{"compound": "orthorhombic InScN₂", "space_group": "Pmc2₁, #26", "method": "PET-OMAD-S (machine-learned potential)", "unit cell volume [Å³]": 118.3, "number of formula units Z": 2, "volume per atom [Å³]": 14.78}
{"compound": "CsSb(SO4)F2", "space_group": "Pna21", "method": "r2SCAN", "unit cell volume [Å³]": 622.8, "number of atoms in the cell": 36}